Q: What does PBEsol with the coupling to phonons give for cubic Ni3Sn7 [#229]?
A: The Sommerfeld coefficient is 21.94 mJ/(mol K²).